First-principles data

| crystal | space group | functional | mobility of electrons from a full-matrix-element calculation [cm2/V·s] |
|---|---|---|---|
| InPrO3 perovskite | - | full matrix elements in PBEsol, on HSE06's bands | 94 |
| ZnCdHg2S4 | I-42m | full matrix elements in PBEsol, on HSE06's bands | 720 |
| K2AsS3 | C2/m | full matrix elements in PBEsol, on HSE06's bands | 8 |